DFT results

Crystal & Space group & Theory & Result \\
\hline
monoclinic Fr$_{2}$Na$_{3}$Cl$_{5}$ & C2/m, no. 12 & PET-MAD-S 1.6 (machine-learned potential) & unit cell volume (20 atoms) 624.6 Å³ \\
tetragonal Ir$_{10}$NiPt & I4/mmm, no. 139 & r²SCAN & conventional cell volume 336.9 Å³; number of atoms in the cell 24 \\
rhombohedral Nb$_{5}$Al$_{2}$C$_{3}$ & R-3m, no. 166 & GGA-PBEsol & unit cell volume (hexagonal axes, Z = 3) 409.5 Å³ \\
CrB-type YCo & - & r²SCAN & volume of the conventional unit cell (8 atoms) 167.2 Å³ \\
monoclinic Ca$_{2}$CoAu$_{3}$ & C2/m, no. 12 & HSE & unit cell volume (Z = 2) 249.1 Å³ \\
orthorhombic VMoPtNi & Pmmm, no. 47 & r²SCAN & unit cell volume (4 atoms) 53.74 Å³; volume per atom 13.44 Å³ \\
tetragonal NiCo$_{2}$CuAl$_{2}$ & P-4m2, no. 115 & GGA-PBEsol & unit cell volume (12 atoms) 166.2 Å³ \\
orthorhombic ScHfTi & Ama2, no. 40 & r²SCAN & unit cell volume 254.9 Å³; number of formula units Z 4 \\
tetragonal VTaNbC$_{3}$ & I4mm, no. 107 & GGA-PBEsol & unit cell volume (Z = 2) 124.5 Å³ \\
triclinic (C$_{2}$H$_{6}$)(CH$_{4}$)(HCl)$_{2}$(PBrF$_{2}$) & P1, no. 1 & r2SCAN+rVV10 & volume of the unit cell (Z = 1) 277.2 Å³ \\
monoclinic MgSiS$_{3}$ & C2/c, no. 15 & GGA-PBEsol & volume of the unit cell 789.0 Å³; number of formula units Z 8; volume per atom 19.73 Å³ \\
tetragonal KMgSb & P4/nmm, no. 129 & r²SCAN & cell volume V (Z = 2) 191.8 Å³ \\